DFT results

Task: estimate the r²SCAN result for ordered SrRh₂Sb₁.₅As₀.₅ (P4̄m2).
Answer: Sr 4d partial density of states at the Fermi level per eV per Sr atom 0.35, Rh 4d partial density of states at the Fermi level per eV per Rh atom 0.58, Sb 5s partial density of states at the Fermi level per eV per Sb atom 0.041, Sb 5p partial density of states at the Fermi level per eV per Sb atom 0.39, As 4s partial density of states at the Fermi level per eV per As atom 0.084 and As 4p partial density of states at the Fermi level per eV per As atom 0.26